r²SCAN+rVV10 run on Ag2InAlTe4 (space group I-4) (remark: without LO-TO splitting) finished: ω_max(Γ) = 304 cm-1
r²SCAN+rVV10 run on NaSrPt2 (space group P-6m2) finished: maximum plasma frequency = 8.02 eV, plasma frequency anisotropy ωp,max/ωp,mid = 8.2
GGA-PBE run on TaC on 2.5 nm HfO2 and 0.5 nm SiO2, oxygen plane with 3 N, contact plane with 1 Mo and 3 Ru finished: interfacial work of separation = 4.91 J m-2
GGA-PBEsol run on B1 titanium carbide finished: D(E) averaged from about 0.4 eV below to about 0.4 eV above EF = 0.160 states/eV per atom, shear modulus (VRH average) = 187.6 GPa, E_VRH = 456.4 GPa, elastic constant C11 = 553.2 GPa, elastic constant C12 = 126.3 GPa, elastic constant C44 = 172.0 GPa [observed: shear modulus 193.1 GPa, Young's modulus 462 GPa (298 K, average value), C11 513 GPa (halite, single crystal), C12 113 GPa (cubic, single crystal, 298 K), C44 177 GPa (single crystal)]
linear response in PBEsol run on Sr3Ca (space group Pm-3m) finished: electron-phonon coupling parameter λel-ph = 0.14
r²SCAN+rVV10 run on LiCu3O4 (space group C2/m) finished: maximum local moment m_max = 0.55 μB, μ_0M_s = 0.00 T, magnetic energy difference ΔE = E_other − EFM (lowest-energy other order) = -116 meV per magnetic atom
r²SCAN run on NaAgI2 (space group I41/amd) finished: energy relative to the most stable decomposition products = 32 meV atom⁻¹
r²SCAN+rVV10 run on CrVO3 (space group P1) finished: net magnetic moment μ = 0.20 μ_B/atom
r²SCAN+rVV10 run on BePdF6 (space group P4/n) finished: density ρ = 3.27 g/cm³, energy relative to the most stable decomposition products = 95 meV atom⁻¹, cohesive energy (E_coh) = 3.80 eV/atom
r²SCAN run on BaPb2(AsO4)2 (space group R-3m) finished: electron band mass = 0.78 mₑ
GGA-PBEsol run on Ga4P3N (space group P-43m) finished: calculated energy gap = 0.00 eV
HSE06 run on GaAsCl (space group P-3m1) finished: calculated energy gap = 1.21 eV
r²SCAN run on ScAl3 (space group Pm-3m), on the lattice of RhAl3 (remark: doubtful) finished: average vF = 9.167 10⁵ m/s
r²SCAN+D4 run on trichloroisocyanuric acid (space group Pbcn) finished: density ρ = 2.03 g/cm³, energy relative to the most stable decomposition products = 311 meV atom⁻¹
r²SCAN run on Sc2NiSb2 (space group Pn-3m) finished: density ρ = 5.94 g/cm³, cohesive energy (E_coh) = 4.45 eV/atom, total DOS at the Fermi energy = 0.23 per eV per atom
r²SCAN run on NiNb4S8 (space group P63/mmc) finished: maximum local moment m_max = 1.23 μB, μ_0M_s = 0.09 T, magnitude of the spin polarization at the Fermi level = 7 %, magnetic energy difference ΔE = E_other − EFM (lowest-energy other order) = 29 meV per magnetic atom